ZrRu/H-terminated diamond (001) stack by r2SCAN meta-GGA -> interface energy 2.44 J/m²
ScNi/SiGe (001) stack by r2SCAN meta-GGA -> interface energy -0.54 J/m²
ErSi on Si(001), with segregated Hf by r2SCAN meta-GGA -> interface energy 0.70 J/m²
LaZn5/GaN (10-10) stack by r2SCAN meta-GGA -> interface energy 0.71 J/m²
Nb3Ir/Si (111) stack by r2SCAN meta-GGA -> interface energy 0.17 J/m²
ZrGa/c-BN (001) stack by r2SCAN meta-GGA -> interface energy 3.51 J/m²
Ti2N/Si (111) stack by r2SCAN meta-GGA -> interface energy 0.98 J/m²
PdIn on InAlP2(001) by r2SCAN meta-GGA -> interface energy 0.78 J/m²
Pt3Zn on ZnO(000-1) by r2SCAN meta-GGA -> interface energy 1.43 J/m²
IrSn2/4H-SiC (000-1) stack by r2SCAN meta-GGA -> interface energy 1.62 J/m²
NbB/CdZnTe2 (001) stack by r2SCAN meta-GGA -> interface energy 1.53 J/m²
Nb3Ga2 on Si(110) by r2SCAN meta-GGA -> interface energy 0.61 J/m²